r2SCAN+rVV10 predicts that orthorhombic Cu2GeTe3 (010)/cubic YSe (100) has a work of separation of 0.86 J/m², a shortest distance across of 3.00 Å and a contact potential of 1.94 eV.

r2SCAN+rVV10 gives hexagonal Mg (0001)/β-W (111) a work of separation of 2.99 J/m², a shortest distance across of 2.67 Å and a contact potential of -0.633 eV.

r2SCAN+rVV10 gives hexagonal Mg (0001)/cubic V3Sn (100) a work of separation of 1.80 J/m², a shortest distance across of 2.77 Å and a contact potential of -0.62 eV.

r2SCAN+rVV10 gives F-43m CuBr(110) on P-4m2 Ga2AsP(100) [zincblende (110)], fit 3 a work of separation of 0.72 J/m², a shortest distance across of 2.16 Å and an interface dipole of 0.03 eV.

r2SCAN+rVV10 predicts that Pnma SrV2O6(100) on P-3m1 HfS2(0001) has a work of separation of 0.06 J/m², a shortest distance across of 2.25 Å and an interface dipole of -0.18 eV.

r2SCAN+rVV10 predicts that monoclinic NbSb2 (20-1)/tetragonal CuMnAs (001) has a work of separation of 2.27 J/m², a shortest distance across of 2.52 Å and a contact potential of 0.09 eV.

r2SCAN+rVV10 predicts that hexagonal Cr2AlC (0001)/scheelite-type HfGeO4 (001), fit 2 (remark: this method failed a lab check: work of separation) has a work of separation of 2.75 J/m².

r2SCAN+rVV10 gives cubic KCl (100)/rhombohedral GeTe (11-20) a work of separation of 0.213 J/m², a shortest distance across of 3.49 Å and an interface dipole of -0.420 eV.